Simulation summary

Q: What does r²SCAN give for cubic Co3ZrB in Pm-3m, cubic?
A: The free-carrier plasma energy without interband screening is 1.59 eV, the energy of the lowest plasmon mode is 15.16 eV, the solar absorptance at zero transmittance is 46 %, the visible light transmittance of a 10 nm film is 18 % and the interband ε_2 averaged over 800–2500 nm is 33.